C20H6F8N6O6 (P-1) by r²SCAN+SOC → spin-splitting energy ΔE (VB) 0.00 meV, VB spin-splitting coefficient α 0.00 eV Å, spin-orbit-induced spin splitting in the conduction band 0.00 meV, conduction band spin splitting parameter αc 0.00 eV Å
C4H11AuBIN2 (P-1) by r²SCAN+SOC → spin-splitting energy ΔE (VB) 0.00 meV, VB spin-splitting coefficient α 0.00 eV Å, spin-orbit-induced spin splitting in the conduction band 0.00 meV, conduction band spin splitting parameter αc 0.00 eV Å